Task: estimate the a fit to the RPA's screening (on r2SCAN's bands) result for tetragonal AgAlGeSe4 (space group I-4).
Answer: inverse range of the screening 1.20 Å⁻¹

Q: What does a fit to the RPA's screening (on r2SCAN's bands) give for rhombohedral YInSe3 (space group R3m)?
A: The inverse range of the screening is 1.19 Å⁻¹.

Q: What does a fit to the RPA's screening (on r2SCAN's bands) give for Ca2WTeO8 (space group P2/c)?
A: The inverse range of the screening is 1.39 Å⁻¹.